First-principles data

According to r2SCAN+rVV10, the 57Fe Mössbauer spectrum of C24H22FeN4O2 (No. 2) has a Fe isomer shift δ (vs. α-Fe) of 0.41 mm/s, a Mössbauer quadrupole splitting of iron of 1.94 mm/s, a zz component of the Fe electric-field-gradient tensor in its principal axis system of 11.6 ×10²¹ V/m² and a ηQ(Fe) of 0.15.